Calculated properties

[rVV10] Mo2SeTe3 (P3m1): conventional cell volume (6 atoms) = 151.1 Å³
[r²SCAN] monoclinic BaF₂₀Nb₆Sr₂ (P2₁/m, no. 11): conventional cell volume = 926.3 Å³, number of formula units Z = 2, volume per atom = 15.97 Å³
[r²SCAN] rhombohedral La₂O₆ScY (R3, no. 146): unit cell volume (hexagonal axes, Z = 3) = 455.2 Å³
[vdW-DF-cx] InGeTe (R-3m): unit cell volume (hexagonal axes) = 554.2 Å³, number of formula units Z = 6